Computed values

compound, space group, theory, remark, total magnetization [μB per formula unit]
ThVO4, I41/a, HSE, the magnetic order is undecided, 1.00
Pb2Te7O16, "P3, #143", HSE, -, 0.00
GaNiIrFe, "F-43m, #216", GGA-PBEsol, -, 3.55
IrRbCsCl4Br2, "I-4m2, #119", optB88-vdW, doubtful: the smearing may have much effect on the result, 0.00
SnNiErLi, "F-43m, #216", PBEsol+SOC, another spin order may be lower, 2.67
Mn3Pd4Al, I4/mmm, r²SCAN, -, 4.54
Fe3Tl2CsO6, "P321, #150", r2SCAN+rVV10, -, 0.00
PbAuNd, "P6_3/mmc, #194", r2SCAN+D3(BJ), another spin order may be lower, 3.81
Zn2La, "P6/mmm, #191", r²SCAN, -, 0.41
Pt5ThSi, "R-3m, #166", r²SCAN, -, 0.00
Ba2FeO4, C2/m, r²SCAN, -, 0.00
VCr2LiO6, "R3, #146", r²SCAN, -, 0.00
ZrMnPd6, P4/mmm, OFR2, other calculations of this phase find no net moment, 4.33
Fe4Na3O8, "P-1, #2", r2SCAN+U+rVV10, the magnetic order is undecided, 9.0
Sn3CuNi2ZrSc2, "Imm2, #44", r²SCAN, -, 0.00
PtBe5Te6, "P4_2/mmc, #131", r²SCAN, -, 0.00